Pb29TeSe30 (space group P4/m); HSEsol; total magnetic moment: 0.00 μB/formula unit
Mg3MoO6 (space group R3); r²SCAN+rVV10; total spin moment: 0.00 μB per formula unit